Computed values

With DFT-PBE, we obtain for zinc-blende GaN [F-43m] a conventional cell volume of 94.13 Å³, a number of atoms in the cell of 8 and a volume per atom of 11.77 Å³. With DFT (r2SCAN), we obtain for NaKSO$_4$ [P$\bar{3}$m1] a conventional cell volume of 193.1 Å³, a number of atoms in the cell of 14 and a volume per atom of 13.79 Å³.